α-TiNI, positive charge carriers (holes) by r2SCAN + spin-orbit coupling (remark: The undoped crystal's own electrons and holes change the coefficient by 10 μV/K or more up to 10¹⁹ per cm³ at 300 K, up to 10²⁰ at 600 K and up to 10²⁰ at 900 K, and the second set's often at heavier doping and lower temperature too. Those values, of which some even have their sign reversed, hang on the gap, and on giving electrons and holes the same relaxation time. r2SCAN usually makes a gap too narrow. HSE06 gives these bands a gap of 0.47 eV) => largest ratio of power factor to scattering time at 300 K 21 ×10¹⁰ W/(m K² s), largest ratio of power factor to scattering time at 600 K 61 ×10¹⁰ W/(m K² s), largest ratio of power factor to scattering time at 900 K 99 ×10¹⁰ W/(m K² s)
pyrite-type SiN₂, positive charge carriers (holes) by HSE06 + spin-orbit coupling => largest ratio of power factor to scattering time at 300 K 36 ×10¹⁰ W/(m K² s), largest ratio of power factor to scattering time at 600 K 79 ×10¹⁰ W/(m K² s), largest ratio of power factor to scattering time at 900 K 120 ×10¹⁰ W/(m K² s)